| Crystal | Space group | Theory | Remark | Result |
|---|---|---|---|---|
| trigonal aluminum tantalum carbide Al2TaC3 | P-3m1, no. 164 | MS0 | - | unit cell volume 61.19 Å³; number of formula units Z 1 |
| Sc4C2As | Cmcm | DFT (r2SCAN) | - | conventional cell volume 451.1 Å³; number of atoms in the cell 28; volume per atom 16.11 Å³ |
| monoclinic lanthanum yttrium arsenide LaY4As5 | C2/m, no. 12 | DFT-PBEsol | - | cell volume 493.4 Å³; number of formula units Z 2 |
| trigonal Ni-Au-In compound Ni2AuIn2 | P3m1, no. 156 | hybrid DFT (HSE06) | - | conventional cell volume 84.48 Å³; number of formula units Z 1 |
| rhombohedral terbium copper oxide TbCuO2 | R-3m, no. 166 | DFT (r2SCAN) | - | cell volume (hexagonal axes, Z = 3) 186.6 Å³ |
| SrAuSi2 | Cmcm | DFT-PBEsol | - | unit cell volume (Z = 4) 330.1 Å³ |
| monoclinic hafnium oxide HfO2 | C2/m, no. 12 | DFT-PBEsol | - | unit-cell volume (24 atoms) 345.8 Å³ |
| tetragonal Ca-Sc-Bi compound CaScBi | I4/mmm, no. 139 | DFT (r2SCAN) | - | volume of the conventional unit cell (12 atoms) 347.6 Å³ |
| TiTa2NbC4 | R3m | DFT-PBE | - | unit-cell volume (hexagonal axes, 24 atoms) 263.6 Å³ |
| cubic Mn-Ni compound MnNi15 | Pm-3m, no. 221 | DFT (r2SCAN) | - | cell volume V (16 atoms) 172.6 Å³ |
| trigonal Ge5Si | P-3m1, no. 164 | PET-OMAD-S (machine-learned potential) | - | volume of the unit cell 266.7 Å³; number of atoms in the cell 12; volume per atom 22.22 Å³ |
| GeSi4C | Cm | PET-OMAD-S (machine-learned potential) | - | cell volume (12 atoms) 199.2 Å³ |
| calcite-type MgCO3 | - | PET-MAD-S 1.6+D3(BJ) (machine-learned potential) | - | unit cell volume (hexagonal axes) 275.4 Å³; number of formula units Z 6 |
| Ni6AgCu | C2/m | hybrid DFT (HSE06) | doubtful | volume of the unit cell 202.0 Å³; number of atoms in the cell 16 |
| cubic cesium rubidium sulfide CsRbS | F-43m, no. 216 | MS1 | - | cell volume 521.6 Å³; number of formula units Z 4 |
| orthorhombic ordered In0.25Al0.75P0.25As0.75 | Pmm2, no. 25 | DFT (r2SCAN) | - | volume of the unit cell 187.9 Å³; number of atoms in the cell 8 |
| orthorhombic HfGeO4 | Pmmm, no. 47 | DFT (r2SCAN) | - | conventional cell volume (12 atoms) 133.0 Å³ |
| chalcopyrite AgInSe2 | I-42d | r2SCAN+D4 | - | conventional cell volume 444.0 Å³; number of atoms in the cell 16; volume per atom 27.75 Å³ |
| tetragonal yttrium palladium silicide YPd7Si2 | I4/mmm, no. 139 | DFT (r2SCAN) | - | volume of the conventional unit cell (20 atoms) 321.0 Å³; volume per atom 16.05 Å³ |
| hexagonal Li-Ca-Ga compound LiCaGa | P-6m2, no. 187 | WC | - | cell volume (9 atoms) 202.0 Å³; volume per atom 22.45 Å³ |
| rhombohedral sodium indium zirconium telluride Na2In3ZrTe6 | R-3m, no. 166 | r2SCAN+rVV10 | - | cell volume V (hexagonal axes, 36 atoms) 1049 Å³; volume per atom 29.14 Å³ |
| trigonal Hg3As2O6 | P-31m, no. 162 | DFT (r2SCAN) | - | unit-cell volume 212.3 Å³; number of formula units Z 1 |
| tetragonal Ta-Ni-Au compound Ta2NiAu | P4mm, no. 99 | DFT (r2SCAN) | - | cell volume (Z = 1) 63.60 Å³ |
| tetragonal cesium titanium chloride CsTiCl4 | P4/mbm, no. 127 | r2SCAN+U+rVV10 | - | cell volume V (Z = 2) 350.2 Å³; volume per atom 29.18 Å³ |